RbVTeO6 (space group Ima2)
functional: r2SCAN+rVV10
frequency of the lowest-lying optical mode: 43 cm⁻¹
top of the phonon spectrum at Γ with the LO–TO correction applied: 1008 cm⁻¹
frequency ω for in-phase motion of rubidium and its periodic copies: 65 cm⁻¹

AgBiS2 (silver bismuth disulfide) (space group P6_3/mmc)
functional: r2SCAN+D4
mass per unit volume: 6.98 g/cm3
formation energy with respect to competing phases: 75 meV per atom
measured: AgBiS2 (matildite, P-3m1): density 7.07 g/cm³

Na4Li2PbO5 (sodium lithium lead oxide) (space group I4mm)
functional: G0W0 from r2SCAN (with r2SCAN's spin-orbit coupling added)
calculated direct bandgap Eg,dir (G0W0 with SOC): 3.75 eV
calculated difference between the direct and fundamental band gaps (G0W0+SOC): 0.26 eV

Pt (platinum), +1.2% shear, axes [110] and [001]
functional: GGA-PBE
average DOS within approximately ±0.2 eV of the Fermi level: 1.775 states/eV per atom
average vF: 4.288 10⁵ m/s
orientationally averaged unscreened plasma frequency: 8.878 eV
direction-averaged resistivity scaling figure of merit (ρ0λ): 3.498 10⁻¹⁶ Ω m²
measured: unstrained Pt (fcc, Fm-3m): plasma energy 5.15 eV (optical)

LiPt2In (space group I4/mmm)
functional: phonons alone in PBEsol, at 300 K
electron mean free path λ (300 K): 26.1 nm

Pt-Au compound Pt3Au (space group Pm-3m)
functional: GGA-PBEsol
average DOS within approximately ±0.4 eV of the Fermi level: 1.060 states/eV per atom
shear modulus (VRH average): 63.64 GPa
VRH Young's modulus: 176.4 GPa
highest zone-center phonon frequency of the computed cell: 186.2 cm⁻¹
Hill-averaged Poisson ratio: 0.386
longitudinal sound velocity vl (polycrystalline): 4.040 km s⁻¹

double perovskite Ba2MgTeO6
functional: HSE06
calculated direct band gap: 4.11 eV
mass per unit volume: 6.48 g/cm3
formation energy with respect to competing phases: -70 meV per atom

L10 AuCu
functional: GGA-PBEsol
calculated band gap Eg: 0.00 eV

huntite-type LuAl3(BO3)4
functional: r²SCAN
formation energy per atom: -3.07 eV per atom

Y2SbP (space group P4/mmm)
functional: r2SCAN+rVV10
remark: doubtful: it includes the strain energy of another functional's geometry
formation energy referenced to the Fm-3m phases of YSb and YP: 117.1 meV per atom

Mn2O3 (space group Cc), transition: Curie
functional: r2SCAN+U fit to orders
mean-field estimate of the Curie point from Jij fitted to spin-configuration energies: 240 K
Curie-Weiss temperature from energy mapping: 240 K
spin-wave bandwidth (total-energy mapping method): 66 meV
spin wave stiffness coefficient from exchange constants fitted to spin configurations: 55 meV Å²
measured: Mn2O3 (phase not stated): Curie-Weiss temperature -188 K

CrF3 (space group Fddd)
functional: r2SCAN+U
magnetic moment: 0.00 μ_B/atom

RbCuH2 (space group Immm)
functional: r²SCAN
mass per unit volume: 3.62 g/cm3
formation energy with respect to competing phases: -63 meV per atom
cohesive energy of the solid: 2.52 eV per atom

Heusler LiAg2In (space group Fm-3m)
functional: PBEsol with the coupling to phonons
γ: 3.64 mJ/(mol K²)

RbAcHgTe3 (rubidium actinium mercury telluride) (space group Cmcm)
functional: r²SCAN
formation energy per atom: -1.26 eV per atom

TiInN2 (titanium indium nitride) (space group P4/mmm), SL with (m, n) = (1, 1)
functional: r²SCAN
average DOS within approximately ±0.4 eV of the Fermi level: 0.429 states/eV per atom

Ce-Ni-Al compound CeNiAl (space group P-62m), compare: mixture
functional: LDA
calculated Kohn–Sham gap in the local-density approximation (LDA): 0.00 eV

Ag2AlInTe4 (silver aluminum indium telluride) (space group I-4)
functional: PET-OMAD-S (machine-learned potential)
formation energy per atom: -0.25 eV per atom

Mg-Al compound MgAl2 (space group I4/mmm), neutral aluminum-on-magnesium antisite (AlMg), magnesium-rich, 27 atoms/cell
functional: revTPSS
remark: doubtful: it includes the strain energy of another functional's geometry
defect formation enthalpy ΔHf: -0.10 eV

layered lithium niobite, +0.75% (0001) biaxial strain
functional: GGA-PBEsol
lowest optical-branch frequency at the BZ center (negative for an imaginary mode): 68.95 cm⁻¹
lattice thermal conductivity (κxx + κyy + κzz)/3 at 300 K: 18.66 W/(m K)
phonon thermal conductivity perpendicular to the c-axis at 300 K: 25.69 W/(m K)
lattice thermal conductivity κL along c at 300 K: 4.591 W/(m K)
κl,avg (300 K, no isotope scattering): 18.96 W/(m K)

LiZn3 (space group P63/mmc)
functional: r²SCAN
formation energy per atom: -0.16 eV per atom

Ca2GaGe3 (space group P63mc)
functional: r²SCAN
magnetic moment: 0.00 μ_B/atom

HfNi3H4 (hafnium nickel hydride) (space group Pmn2_1)
functional: r²SCAN
mass per unit volume: 9.75 g/cm3
cohesive energy of the solid: 3.96 eV per atom
density of states at the Fermi energy: 0.249 per eV per atom

Sb4SeTe5 (space group Cm)
functional: rVV10
remark: doubtful: the gap is so narrow that the bands may be crossed or inverted
calculated lowest direct bandgap: 0.128 eV